DFT results

MoSbO4 (space group Pna21), bands: r2scan, kelvin: 600 / r2SCAN+DMFT on the frontier bands at 600 K / single-axis instantaneous local moment (frontier-band DMFT): 0.97 μB